Calculated properties

Task: estimate the r2SCAN+rVV10 result for tetragonal Cs3Ag2Br2Cl3 [No. 139].
Answer: E above hull 39 meV/atom, energy of cohesion 3.10 eV per atom and mass per unit volume 4.06 g cm⁻³

Q: What does r2SCAN give for tetragonal Rb2HgO2 [No. 139]?
A: The E above hull is 0.0 meV/atom, the energy of cohesion is 2.68 eV per atom, the mass per unit volume is 5.50 g cm⁻³ and the formation energy E_f calculated with spin–orbit coupling (SOC) is -1.170 eV per atom.

Task: estimate the r2SCAN result for trigonal Sc2O2S (scandium oxysulfide) [No. 164].
Answer: E above hull 7 meV/atom, energy of cohesion 6.67 eV per atom and mass per unit volume 3.78 g cm⁻³

Q: What does r2SCAN+rVV10 give for AlH2Cl3 [Cmcm]?
A: The E above hull is 54 meV/atom, the energy of cohesion is 3.24 eV per atom and the mass per unit volume is 1.90 g cm⁻³.

Task: estimate the r2SCAN+rVV10 result for triclinic C16H14F2O3S [No. 1].
Answer: E above hull 297 meV/atom, energy of cohesion 4.93 eV per atom and mass per unit volume 1.58 g cm⁻³

Q: What does r2SCAN+rVV10 give for orthorhombic CaYAgTe2S [No. 63]?
A: The E above hull is 92 meV/atom, the energy of cohesion is 4.45 eV per atom, the mass per unit volume is 5.53 g cm⁻³ and the formation energy E_f calculated with spin–orbit coupling (SOC) is -1.473 eV per atom.

Task: estimate the r2SCAN+rVV10 result for tetragonal BaGaAlTe4 [No. 125].
Answer: E above hull 0.0 meV/atom, energy of cohesion 3.71 eV per atom, mass per unit volume 5.08 g cm⁻³ and formation energy E_f calculated with spin–orbit coupling (SOC) -0.989 eV per atom

Experimentally, KGdO2 (α-NaFeO2 type, R-3m) has a density of 5.65 g/cm³ (powder, directly measured, not X-ray density).
Task: estimate the r2SCAN result for hexagonal KGdO2 [No. 194].
Answer: E above hull 0.0 meV/atom, energy of cohesion 5.55 eV per atom and mass per unit volume 5.70 g cm⁻³